Simulation summary

When Rh2VTe4 (C2/m) is calculated with r²SCAN, the cell volume (14 atoms) is 323.5 Å³ and the volume per atom is 23.11 Å³.
When InGaAlAs3 (Pmm2) is calculated with PBEsol, the unit cell volume is 294.7 Å³ and the number of atoms in the cell is 12.
We ran PBEsol on MgCu2-type ScNi2 and found that its unit cell volume is 316.2 Å³ and its number of atoms in the cell is 24.
When BaCu2InSe4 (I-42m) is calculated with r²SCAN, the unit cell volume is 406.8 Å³ and the number of atoms in the cell is 16.
We ran PET-MAD-S 1.6 (machine-learned potential) on InAl2NSb2 (Imm2) and found that its unit cell volume is 279.7 Å³ and its number of formula units Z is 2.
We ran PET-MAD-S 1.6 (machine-learned potential) on HfPtAuCu (I-4m2) and found that its volume of the conventional unit cell is 127.5 Å³ and its number of atoms in the cell is 8.
When TaVGe (Imma) is calculated with r2SCAN+SOC, the unit cell volume (Z = 4) is 179.8 Å³.
We ran r2SCAN+U+rVV10 on GeW2O7 (C2/c) and found that its volume of the conventional unit cell is 430.4 Å³ and its number of formula units Z is 4.
When BaPt2SnBi (P21/m) is calculated with r²SCAN, the cell volume (10 atoms) is 253.1 Å³.
When LiAc3Mn2O9 (P-3m1) is calculated with r2SCAN+U, the volume of the unit cell is 178.9 Å³ and the number of formula units Z is 1.
When LuFe4Ge2 (P4_2/mnm) is calculated with CHGNet 0.3.0 (machine-learned potential), the unit cell volume is 198.1 Å³ and the number of atoms in the cell is 14.
We ran PBE+D3(BJ) on CdCl2 (R-3m) and found that its unit cell volume (hexagonal axes, 9 atoms) is 225.1 Å³.